Computed values

Calculations on Zr$_3$HfO$_8$ (zirconium hafnium oxide) (Pmmm) with SevenNet-l3i5 (machine-learned potential) yield a unit cell volume (12 atoms) of 135.1 Å³.